Simulation summary

With r²SCAN, we obtain for RuPt (P4/nmm) a bulk modulus of 298 GPa.
Calculations on the interface between Nb$_3$Sn and CdS(000$\bar{1}$) with r2SCAN with HSE06 band edges (remark: this method failed its lab check) yield an n-type Schottky barrier of 0.98 eV and a p-type Schottky barrier of 1.18 eV.
Calculations on a missing zinc atom (v$_{\mathrm{Zn}}$) in Sr$_3$ZnPdO$_6$ (R$\bar{3}$c) (in the growth that favours it most) with r2SCAN with HSE06 band edges yield a formation energy (E$_F$ = E$_g$/2) of 1.50 eV.
Calculations on Ti$_5$In$_4$Ga (P4/mmm) (-1.5% uniaxial strain along [110]) with r2SCAN-L yield a density of states within about 0.2 eV of the Fermi energy of 0.786 states/eV per atom.
Calculations on ferroelectric orthorhombic HfO$_2$(100) covered by hexagonal LaCu$_2$(0001) with r2SCAN+rVV10 yield a shortest interatomic distance across the interface of 2.31 angstrom and an interface dipole of -1.04 eV.
With r2SCAN+rVV10, we obtain for monolayer α-In2Se3 (octahedral In down) on W(111) (remark: the sheet didn't stay whole) a W$_{ad}$ (unrelaxed) of 4.14 J/m2, an interlayer distance of 1.68 angstrom, a contact work function of 4.26 eV and a ΔE$_{vac}$ on adding the sheet of -0.172 eV.
With GW (G₀W₀@HSE06), we obtain for AgAsS (Pnma) a spectral weight of the quasiparticle peak at the VBM of 0.76 and a quasiparticle renormalization factor Z at the CBM of 0.78.
Calculations on Co$_2$Ti$_3$V(PO$_4$)$_6$ (P1) with HSE yield a calculated smallest valence-to-conduction band separation at the same k-point of 1.48 eV.
Calculations on Sr$_2$ErRuO$_6$ double perovskite with r²SCAN (remark: 4f levels left out) yield a calculated smallest valence-to-conduction band separation at the same k-point of 1.25 eV.
Calculations on Mn$_4$Pd$_3$Ni (P4/mmm) with PBEsol+DMFT yield a maximum long-time d-shell magnetic moment in the paramagnetic phase of 3.991 μ_B and a largest instantaneous d-shell magnetic moment of 4.070 μ_B.
With Boltzmann equation in r2SCAN, we obtain for Sr$_2$GeS$_4$ (Ama2) a wave-like tunneling fraction of the lattice thermal conductivity at 300 K calculated with r2SCAN of 30.98 %, a κ$_L$ anisotropy (max/min) at 300 K from the r²SCAN phonon BTE of 1.08, a 300 K lattice thermal conductivity (LTC) in the lowest-κ direction from r2SCAN Boltzmann transport calculations of 0.56 W m⁻¹ K⁻¹, a mean relative phonon linewidth at 300 K (r2SCAN) of 5.2 % and an average lattice thermal conductivity at 300 K from the Boltzmann transport equation with r2SCAN of 0.58 W m⁻¹ K⁻¹.
With r²SCAN, we obtain for a (103)-oriented ZrGa surface (I4$_1$/amd) (Zr termination above Zr and 2 Ga) an isotropic surface stress f (tensile positive) of 1.2 N/m.